DFT results

SrTlO6I (space group P312) was studied in r²SCAN, where its unit-cell volume (Z = 1) equals 138.0 Å³ and its volume per atom equals 15.34 Å³.

Cd3HgCl5Br3 (space group Cm) was studied in PBE+D3(BJ), where its cell volume V equals 644.1 Å³, its number of formula units Z equals 2 and its volume per atom equals 26.84 Å³.

Ba3Sr3SnGeO2 (space group R-3m) was studied in r²SCAN, where its unit cell volume (hexagonal axes, 30 atoms) equals 875.8 Å³ and its volume per atom equals 29.19 Å³.

IrPtGe2 (space group Pmn21) was studied in LDA, where its unit cell volume equals 122.9 Å³ and its number of formula units Z equals 2.

scheelite hafnium germanate was studied in SevenNet-l3i5 (machine-learned potential), where its cell volume (24 atoms) equals 253.6 Å³.

AgSbTe (space group C2/m) was studied in r²SCAN, where its volume of the conventional unit cell (Z = 4) equals 348.3 Å³.

Within PBEsol, LuBa2Cu3O6 (space group P4/mmm) is found to have a unit cell volume (12 atoms) of 170.9 Å³.

BaAg2GeS4 (space group I-42m) was studied in r²SCAN, where its cell volume V equals 379.7 Å³ and its number of atoms in the cell equals 16.